DFT results

compound; symmetry; case; functional; remark; result; lab value
VPd3; Pm-3m; +2.25% uniaxial strain along [111], other dimensions held; r²SCAN; not the ground state; lowest zone-centre optic mode frequency (negative when imaginary) 119.6 1/cm; -
AsCoZr2; Amm2; -; r²SCAN; -; "V_zz at the Co nucleus -1.59 ×10²¹ V/m²; Co quadrupolar asymmetry parameter η_Q 0.61; Co quadrupolar coupling magnitude 16.1 MHz; highest NQR transition frequency for Co 3.32 MHz; V_zz at the As nucleus -3.00 ×10²¹ V/m²; As quadrupolar asymmetry parameter η_Q 0.65"; -
inverse trirutile Cr2O6W; P4_2/mnm; -; r²SCAN+U; -; "ΔE_hull 0.0 meV atom⁻¹; crystal density 6.81 g/cm^3"; density 6680 kg/m³
CdSe(10-10) [P6_3mc]/CdTe(110) [F-43m]; -; -; r²SCAN+rVV10; -; "work of separation W_sep 0.259 J m⁻²; minimum atom–atom distance between film and substrate 2.79 Å; interfacial dipole shift 0.321 eV"; -